First-principles data

r²SCAN+U predicts that Cu₂InO₆Ru (#15) has a magnetic moment of 0.0 μB per atom.
r2SCAN predicts that As₂CaNiV (#119) has a magnetic moment of 0.0 μB per atom.
HSE06 gives DyRbTe₂ (#166) (remark: 4f moments left out) a magnetic moment of 0.0 μB per atom.
r2SCAN gives O₁₂Sc₄Zr₃ (#146) a magnetic moment of 0.0 μB per atom.
r2SCAN predicts that Hg₂OTi₂ (#164) has a magnetic moment of 0.0 μB per atom.
r²SCAN+U+rVV10 predicts that F₁₂MnSb₂ (#2) has a magnetic moment of 0.0 μB per atom.
HSEsol predicts that HfRh₃ (#221) has a magnetic moment of 0.0 μB per atom.
HSE06 predicts that Al₄CdO₇ (#15) has a magnetic moment of 0.0 μB per atom.
r²SCAN+U gives HfVF6 (Fm-3m) a magnetic moment of 0.0 μB per atom.
r2SCAN gives IrO₆Sr₂Zn (#87) a magnetic moment of 0.0 μB per atom.
r2SCAN predicts that GeHfO₆Ti (#14) has a magnetic moment of 0.0 μB per atom.
r2SCAN gives CrCuInS₄ (#74) a magnetic moment of 0.3 μB per atom.
r²SCAN+rVV10 predicts that Li2BeSnTe4 (I-42m) has a magnetic moment of 0.0 μB per atom.
PBEsol+SOC gives FeIrNbNi (#47) (-4.5% biaxial strain in the (001) plane) a magnetic moment of 0.3 μB per atom.
HSE06 predicts that BaGeN₈Si₅ (#31) has a magnetic moment of 0.0 μB per atom.
r2SCAN gives Co₂Th₃Tl₂ (#65) a magnetic moment of 0.0 μB per atom.
r²SCAN+U gives weberite-type F₇InNa₂Ni (#62) a magnetic moment of 0.0 μB per atom. Experimentally, F7InNa2Ni (Imma) has a saturation moment per atom of 0.00245 μB (spontaneous moment, extrapolated to 0 K, magnetisation).
r²SCAN+U predicts that Sr2MnSnO6 (Fm-3m) has a magnetic moment of 0.0 μB per atom.
r²SCAN+U+rVV10 gives Cl₁₂K₅V₃ (#189) a magnetic moment of 0.4 μB per atom.
r²SCAN+rVV10 gives F₂TeTh (#129) a magnetic moment of 0.0 μB per atom.
r²SCAN+rVV10 predicts that Mn₃PS₈ (#166) has a magnetic moment of 0.0 μB per atom.
r²SCAN-L predicts that FeNi8Au2 (C2/m) has a magnetic moment of 0.7 μB per atom.
TM gives CrCuO₂ (#194) (-1.5% biaxial strain in the (0001) plane) a magnetic moment of 0.8 μB per atom.
r2SCAN gives GeNiZr (#189) a magnetic moment of 0.0 μB per atom.